DFT results

Cd<sub>3</sub>PFI<sub>2</sub> (space group Pm, No. 6) | optB88-vdW (remark: doubtful) | harmonic mean of the directional hole effective masses: 0.295 m_0
BaAg2ZrTeS2Se (space group P1) | DFT-PBEsol (remark: doubtful) | harmonic mean of the directional hole effective masses: 0.643 m_0
ZnCd<sub>3</sub>Te<sub>4</sub> (space group R3m, No. 160) | rMS-RPBEl | harmonic mean of the directional hole effective masses: 0.185 m_0
CO2 (space group Pa-3), at 1.5 GPa | DFT (LDA) (remark: doubtful) | harmonic mean of the directional hole effective masses: 4.151 m_0
ZnMgSi<sub>2</sub>O<sub>6</sub> (space group C2/c, No. 15) | DFT-r2SCAN (remark: doubtful) | harmonic mean of the directional hole effective masses: 4.721 m_0
BaAgCrTe3 (space group P21/m), spins ferromagnetic | MS1 | harmonic mean of the directional hole effective masses: 0.377 m_0 | maximum atom-resolved spin moment: 3.203 Bohr magnetons
anatase TiO<sub>2</sub> (space group I4<sub>1</sub>/amd, No. 141), shear strain of +3.38% between the [001] and [100] directions | DFT-PBEsol | harmonic mean of the directional hole effective masses: 1.431 m_0 | strain energy: 1.891 meV per atom | shear stress τ: 1.592 GPa [measured: unstrained TiO2 (anatase, I41/amd): hole mass = 0.8 m_e (298 K)]
Mg5Zn2O7 (space group I4/mmm) | DFT-r2SCAN | harmonic mean of the directional hole effective masses: 0.852 m_0
ZrTlAg<sub>3</sub>S<sub>4</sub> (space group P-43m, No. 215) | BEEF-vdW | harmonic mean of the directional hole effective masses: 0.906 m_0 | Voigt–Reuss–Hill shear modulus: 5.24 GPa | E<sub>VRH</sub>: 14.81 GPa | elastic tensor component C<sub>11</sub>: 46.80 GPa | elastic tensor component C<sub>12</sub>: 19.00 GPa
KAgF2 (space group P63/mmc) | HLE16 | harmonic mean of the directional hole effective masses: 5.155 m_0
AlIn<sub>5</sub>P<sub>4</sub>As<sub>2</sub> (space group P3m1, No. 156) | DFT-r2SCAN | harmonic mean of the directional hole effective masses: 0.182 m_0
AcRbS<sub>2</sub> (space group P6<sub>3</sub>/mmc, No. 194) | r2SCAN+D4 | harmonic mean of the directional hole effective masses: 2.378 m_0